First-principles data

Calculations on triclinic GaIn₃P₄ in P1, no. 1 with PET-MAD-S 1.6 (machine-learned potential) yield a unit-cell volume of 194.4 Å³, a number of formula units Z of 1 and a volume per atom of 24.30 Å³.
With PBE, we obtain for NiSi2 in Fm-3m a unit-cell volume of 161.1 Å³ and a number of formula units Z of 4.
Calculations on Ag2InAlO4 in P1 with PBE yield a unit-cell volume of 318.4 Å³ and a number of formula units Z of 3.
With r²SCAN, we obtain for TlSrBr3 in Pnma a unit-cell volume of 685.0 Å³ and a number of atoms in the cell of 20.
Calculations on cubic bismuth monoiodide in Pm3̄m, no. 221 with rev-vdW-DF2 yield a unit-cell volume of 64.70 Å³, a number of formula units Z of 1 and a volume per atom of 32.35 Å³.
With PET-OMat-S+D3(BJ) (machine-learned potential), we obtain for monoclinic BrI₂ in C2, no. 5 a unit-cell volume of 470.7 Å³ and a number of atoms in the cell of 12.
Calculations on LuNi2B2C in I4/mmm with PW91 yield a unit-cell volume (Z = 2) of 127.2 Å³ and a volume per atom of 10.60 Å³.
Calculations on tetragonal HgOPb in P4/nmm, no. 129 with r²SCAN+rVV10 yield a unit-cell volume of 136.4 Å³ and a number of formula units Z of 2.
Calculations on orthorhombic MgS₅Zn₄ in Cmc2₁, no. 36 with r²SCAN yield a unit-cell volume of 807.2 Å³ and a number of formula units Z of 4.
Calculations on monoclinic CuS₃SnY in P2₁/m, no. 11 with PET-OMAD-S (machine-learned potential) yield a unit-cell volume (12 atoms) of 248.0 Å³ and a volume per atom of 20.66 Å³.
Calculations on rhombohedral nickel(III) sulfide in R3̄, no. 148 with r²SCAN yield a unit-cell volume (hexagonal axes) of 456.8 Å³ and a number of formula units Z of 6.
Calculations on hexagonal Ba₆LiSc in P6̄m2, no. 187 with PBE yield a unit-cell volume of 409.2 Å³, a number of atoms in the cell of 8 and a volume per atom of 51.14 Å³.